Calculated properties

Crystal; Symmetry; Case; Functional; Remark; Result
K7BaLu2B15O30; R32; -; r²SCAN; -; "bulk over shear modulus 3.76; longitudinal sound speed 5.10 km/s; transverse sound speed 2.26 km/s; mean sound speed 2.55 km/s; Debye temperature 316 K; minimum lattice thermal conductivity 0.93 W/(m K)"
Rb4PtO4; C2/m; -; r²SCAN; -; "energy above hull 0.0 meV/atom; cohesive energy 3.45 eV/atom; density 5.22 g/cm³; formation energy with spin-orbit coupling -1.237 eV/atom"
non-crystalline In17As29Se54; -; -; r2SCAN+rVV10; "a learned potential made the glass; this method failed its lab check; its conductivities tend to be low"; Allen-Feldman thermal conductivity (600 K) 0.168 W/(m K)
BaNdFe2O5; P4/mmm; -; r2SCAN+U; -; "electron density of states mass 8.2 m_e; effective density of conduction states at 300 K 5.9e+20 per cm³; distance to the next conduction band of its spin 0.47 eV; hole mass 1.8 m_e; hole density of states mass 7.5 m_e; effective density of valence states at 300 K 5.2e+20 per cm³"
Y6CuAuAl4; I4/mmm; lattice parameters set to Sc6CuAuAl4 values; HSEsol; -; density of states within about 0.4 eV of the Fermi level 0.414 states/eV per atom
Zr4Mo3Re5; P-6m2; -; r²SCAN; -; net moment 0.00 μB per atom
C7H2NBr2Cl; P2_1/m; -; r2SCAN+rVV10; -; "rms displacement at 298 K (Cl, a) 0.160 Å; rms displacement at 298 K (Cl, b) 0.192 Å; rms displacement at 298 K (Cl, c) 0.174 Å"
CoGa2O4; Imma; -; GGA-PBE; -; energy of formation -1.47 eV per atom